Computed values

r2SCAN+rVV10 and r2SCAN predicts that BiAsTeSe2 (space group #160) has a mean LO phonon frequency ω_LO of 19 meV. r2SCAN+rVV10 and r2SCAN predicts that Sr2MgBiSb (space group #36) has a mean LO phonon frequency ω_LO of 19 meV. DFT (r2SCAN) predicts that LiCa4B3N6 (space group Im-3m) has a mean LO phonon frequency ω_LO of 57 meV. r2SCAN+rVV10 and r2SCAN gives CsErZnSe3 (space group #63) a mean LO phonon frequency ω_LO of 21 meV.